Computed values

- SrMgPd2Ga4 intermetallic in R-3m: r2SCAN colour parameter L* 75, CIELAB a* 5, b* 9, chroma C* 10
- scandium iridium selenide (Sc7Ir2Se2) in Imm2: r2SCAN colour parameter L* 69, CIELAB a* 4, b* 6, chroma C* 7
- calcium nickel arsenide (CaNi4As2) in P4_2/mnm: r2SCAN colour parameter L* 77, CIELAB a* -1, b* 5, chroma C* 5
- Y5CTe4 in I4: r2SCAN+rVV10 colour parameter L* 55, CIELAB a* -4, b* -9, chroma C* 10
- La2Mg4NiAg in Amm2: r2SCAN colour parameter L* 84, CIELAB a* 0.00, b* 3, chroma C* 4
- Li2Au4AlSn intermetallic in R-3m: r2SCAN colour parameter L* 87, CIELAB a* 1, b* -3, chroma C* 3
- VNiZn intermetallic in I4mm: r2SCAN colour parameter L* 79, CIELAB a* -4, b* -1, chroma C* 4
- ScZrAu2Ga2 intermetallic in P-6m2: r2SCAN colour parameter L* 76, CIELAB a* 1, b* 5, chroma C* 5
- Nb6RhPd intermetallic in Pm-3: r2SCAN colour parameter L* 86, CIELAB a* -2, b* 0.00, chroma C* 2
- Sc5Ir4Pd intermetallic in P4/mmm: r2SCAN colour parameter L* 77, CIELAB a* 5, b* 21, chroma C* 21
- Sc4NiPt2Zn intermetallic in R-3m: r2SCAN colour parameter L* 66, CIELAB a* 6, b* 9, chroma C* 11
- TiRh in Cmcm: r2SCAN colour parameter L* 76, CIELAB a* 4, b* -2, chroma C* 5
- V4W3Cr2 intermetallic in C2/m: r2SCAN colour parameter L* 81, CIELAB a* -1, b* 0.00, chroma C* 1
- Sc2CoNi in Fm-3m: r2SCAN colour parameter L* 72, CIELAB a* 0.00, b* 4, chroma C* 4
- Y2PdSi3 in P6/mmm: r2SCAN colour parameter L* 76, CIELAB a* 0.00, b* 6, chroma C* 6
- Sc4MgRuGa2 in R-3m: r2SCAN colour parameter L* 78, CIELAB a* -1, b* 4, chroma C* 5
- NiTeS2 in R-3m: r2SCAN colour parameter L* 78, CIELAB a* 0.00, b* 2, chroma C* 2
- In2Ga5 intermetallic in C2/m: r2SCAN colour parameter L* 93, CIELAB a* 0.00, b* 0.00, chroma C* 0.00
- ZrTaCu intermetallic in P4/nmm: r2SCAN colour parameter L* 79, CIELAB a* -2, b* -1, chroma C* 2
- hafnium nitride (Hf5N4) in I4/m: r2SCAN colour parameter L* 85, CIELAB a* -6, b* 6, chroma C* 8
- Zr2MoGa2 intermetallic in P4/mbm: r2SCAN colour parameter L* 75, CIELAB a* -2, b* -3, chroma C* 3
- Ca4Zn2Ga intermetallic in R-3m: r2SCAN colour parameter L* 82, CIELAB a* 3, b* 4, chroma C* 5
- BaPdP in P213: r2SCAN colour parameter L* 70, CIELAB a* 5, b* 6, chroma C* 8
- LaPdBi2 intermetallic in I4/mmm: r2SCAN+rVV10 colour parameter L* 77, CIELAB a* 1, b* 5, chroma C* 5